Calculated properties

| formula | symmetry | method | remark | result |
|---|---|---|---|---|
| Ni7Fe22O40 | P-1 | r2SCAN+U | - | Young's modulus 192 GPa |
| orthorhombic CaZn3In | Cmme | r2SCAN | - | Young's modulus 66.4 GPa; Poisson ratio 0.31; density 5.72 g/cm³; hydrostatic bulk modulus 59.1 GPa; bulk over shear modulus 2.35 |
| amorphous Si71H20O9 at 2.176 g/cm³ | - | r2SCAN+rVV10 | a learned potential made the glass | Young's modulus 89.799 GPa; mean coordination 3.769; mean bond length 2.258 Å; formation energy -0.174 eV/atom; pressure 1.673 GPa |
| glassy B0.444C0.556:H (37 at.% H, density 2.288 g/cm³) | - | r2SCAN+rVV10 | a learned potential made the glass | Young's modulus 292.980 GPa; mean coordination 4.398; mean bond length 1.615 Å; formation energy 0.249 eV/atom; pressure 22.620 GPa |
| glassy Si0.338C0.325N0.338:H (20 at.% H, density 2.617 g/cm³) | - | r2SCAN+rVV10 | a learned potential made the glass | Young's modulus 215.686 GPa; mean coordination 3.479; mean bond length 1.725 Å; formation energy -0.414 eV/atom; pressure 0.774 GPa |
| glassy Si0.145C0.855:H (17 at.% H, density 2.137 g/cm³) | - | r2SCAN+rVV10 | a learned potential made the glass | Young's modulus 170 GPa; mean coordination 3.32; mean bond length 1.609 Å; formation energy 0.372 eV/atom; pressure 1.3 GPa |
| glassy SiN1.083 (density 2.627 g/cm³) | - | r2SCAN+rVV10 | a learned potential made the glass | Young's modulus 195.091 GPa; mean bond length 1.817 Å; formation energy -0.866 eV/atom; pressure -6.415 GPa |
| glassy SiC0.29N0.323 (density 2.272 g/cm³) | - | r2SCAN+rVV10 | a learned potential made the glass | Young's modulus 133.972 GPa; mean bond length 2.008 Å; formation energy -0.098 eV/atom; pressure -5.883 GPa |
| glassy SiB1.703 (density 2.404 g/cm³) | - | r2SCAN+rVV10 | a learned potential made the glass | Young's modulus 197.077 GPa; mean coordination 5.156; mean bond length 1.963 Å; formation energy 0.256 eV/atom; pressure -2.403 GPa |
| glassy silicon-carbon-oxygen-hydrogen (11 at.% Si, 33 at.% C, 6 at.% O and 50 at.% H, density 2.115 g/cm³) | - | r2SCAN+rVV10 | a learned potential made the glass | Young's modulus 115 GPa; mean bond length 1.698 Å; formation energy -0.211 eV/atom; pressure 13 GPa |
| glassy Si0.222C0.778:H (10 at.% H, density 2.656 g/cm³) | - | r2SCAN+rVV10 | a learned potential made the glass | Young's modulus 280.606 GPa; mean coordination 3.602; mean bond length 1.698 Å; formation energy 0.448 eV/atom; pressure 6.224 GPa |